Within r²SCAN+rVV10, CaPaCl$_{6}$ (#12) is found to have a field gradient Vzz (Ca) of -1.14 ×10²¹ V/m², a field gradient's asymmetry (Ca) of 0.15, a quadrupole coupling size (Ca) of 1.12 MHz and a highest NQR line (Ca) of 0.240 MHz. K2TlInI4 (P2/m) was studied in r²SCAN+rVV10, where its field gradient Vzz (Tl) equals -0.191 ×10²¹ V/m², its field gradient's asymmetry (Tl) equals 0.19, its field gradient Vzz (In) equals -0.075 ×10²¹ V/m², its field gradient's asymmetry (In) equals 0.41, its quadrupole coupling size (In) equals 1.41 MHz and its highest NQR line (In) equals 0.231 MHz.